Simulation summary

Ba2Zn3In4Sn (space group P-4m2) by r2SCAN meta-GGA => energy above hull 55 meV/atom, cohesive energy 2.56 eV/atom, states at Fermi level 0.37 per eV per atom, unenhanced Sommerfeld coefficient 8.8 mJ/(mol K²), density 6.53 g/cm³, formation energy with spin-orbit coupling -0.424 eV/atom
ZnIr<sub>2</sub>Ba (space group R-3m, No. 166) by r2SCAN meta-GGA => energy above hull 37 meV/atom, cohesive energy 4.76 eV/atom, states at Fermi level 0.67 per eV per atom, unenhanced Sommerfeld coefficient 6.28 mJ/(mol K²), density 10.11 g/cm³, formation energy with spin-orbit coupling -0.317 eV/atom